First-principles data

SCAN+rVV10 run on SnGeO3 in P21/m (remark: doubtful: it includes the strain energy of another functional's geometry) finished: formation energy from the elements = -1.6 eV/atom
r2SCAN+rVV10 run on Ti2CoPd2Si4 in P-3m1 finished: formation energy from the elements = -0.4 eV/atom
r²SCAN run on Gd3Mg3CuIn2 in P-62m finished: formation energy from the elements = -0.4 eV/atom
r2SCAN+D3(BJ) run on InZnGa6 in P4/mmm (remark: doubtful: it includes the strain energy of another functional's geometry) finished: formation energy from the elements = 0.1 eV/atom
r2SCAN+U+rVV10 run on NiH2P2O6·6H2O in P21/c finished: formation energy from the elements = -1.3 eV/atom
r2SCAN+rVV10 run on TlBiIn2I6 in R3 finished: formation energy from the elements = -0.5 eV/atom
r²SCAN run on In5P2AsSb2 in R3m finished: formation energy from the elements = -0.3 eV/atom
r²SCAN run on Al2Hf3N5 in P3m1 finished: formation energy from the elements = -1.6 eV/atom
GGA-PBEsol run on LiClO4 in Pnma finished: formation energy from the elements = -0.7 eV/atom; vs experiment: formation enthalpy = -92 kcal/mol
r2SCAN+rVV10 run on FrScPo2 in P63/mmc finished: formation energy from the elements = -1.2 eV/atom
r²SCAN run on Ba3InAl2O8 in C2/m finished: formation energy from the elements = -2.8 eV/atom
r²SCAN run on Zr2TiC3 in P-3m1 finished: formation energy from the elements = -0.9 eV/atom
r²SCAN run on Y3Co4Al4 in I-43m finished: formation energy from the elements = -0.3 eV/atom
MS2 run on Ir2Co2SiGe in P4mm, 1 + 1 superlattice (remark: doubtful: it includes the strain energy of another functional's geometry) finished: formation energy from the elements = -0.2 eV/atom
AM05 run on La5YAu4Zn2 in I4mm (remark: doubtful: it includes the strain energy of another functional's geometry) finished: formation energy from the elements = -0.5 eV/atom
r²SCAN run on Mg5Rh4Au in P4/mmm finished: formation energy from the elements = -0.5 eV/atom